First-principles data

crystal, space group, theory, result
MoP2, C2/m, r2SCAN, maximum phonon frequency ω_max at the Gamma point (no NAC) 467 cm-1; wavenumber of the softest optical phonon 188 cm-1; r.m.s. frequency √⟨ω²⟩ of the vibrational modes 290 cm-1
matlockite-type BaClF, -, r2SCAN+rVV10, "maximum phonon frequency ω_max at the Gamma point (no NAC) 291 cm-1; wavenumber of the most intense Raman band in the 120–400 cm⁻¹ region 255 cm-1; Raman efficiency of the most intense line between 120 and 400 cm⁻¹ 24.3 10⁻⁹ per cm and steradian; total Raman dS/dΩ (non-LO modes, 120–400 cm⁻¹) 71.0 10⁻⁹ per cm and steradian; area of the dominant Raman band in the 120–400 cm⁻¹ window normalised to the whole-spectrum area 33 %"